Compound; Symmetry; Functional; Result
RbCaSbBr6; P312; r2SCAN+rVV10 shifted to the HSE06 gap; "refractive index at 589 nm (E ⊥ c) 2.05; refractive index at 589 nm for light polarized along c 2.02"
Li2Fe3SnO8; Cc; r2SCAN+U shifted to the HSE06 gap; "n (λ = 589 nm, E at 32° to a) 1.77; 589 nm refractive index for polarization 31° off the c-axis 2.05; refractive index nb at 589 nm 2.53"
SrTiSi2O7; Cmcm; r2SCAN shifted to the HSE06 gap; "refractive index na at 589 nm 1.73; refractive index nb at 589 nm 1.82; refractive index at 589 nm for light polarized along c 1.71"
PdTeCl2; P-1; r2SCAN+rVV10 shifted to the HSE06 gap; "589 nm refractive index for polarization 16° off the c-axis 3.66; refractive index at 589 nm in a direction 33° from the b axis 3.94; n (λ = 589 nm, E at 23° to a) 4.37"
K2Na2Sm4Nb2O13; C2/c; r2SCAN shifted to the HSE06 gap; "589 nm refractive index for polarization 51° off the c-axis 1.91; n (λ = 589 nm, E at 25° to a) 1.92; refractive index nb at 589 nm 1.92"
RbAg(SO4)2; P-1; r2SCAN shifted to the HSE06 gap; "refractive index at 589 nm in a direction 45° from the b axis 1.62; n (λ = 589 nm, E at 31° to a) 2.93; 589 nm refractive index for polarization 30° off the c-axis 3.32"
Pb2TeI2; P-3m1; r2SCAN+rVV10 shifted to the HSE06 gap; "refractive index at 589 nm (E ⊥ c) 3.70; refractive index at 589 nm for light polarized along c 3.53"
Mn3VBr8; R-3m; r2SCAN+U+rVV10 shifted to the HSE06 gap; "refractive index at 589 nm (E ⊥ c) 2.02; refractive index at 589 nm for light polarized along c 1.96"